{"formula": "cubic Y12MgNi6", "sg": "Im-3", "xc": "r²SCAN", "magnetic moment [μB per atom]": 0.09}